Computed values

At the r2SCAN+rVV10 level, Cs$_4$HgCdSn$_2$ (P-1, triclinic) shows a net magnetic moment of 0.00 μB/atom. At the HSE06, on the structure from r2SCAN, of the electrons alone, at long wavelengths level, RbAsP$_2$O$_7$ (C2, monoclinic) shows a birefringence in HSE06 of 0.142 and a refractive index in HSE06 of 1.592.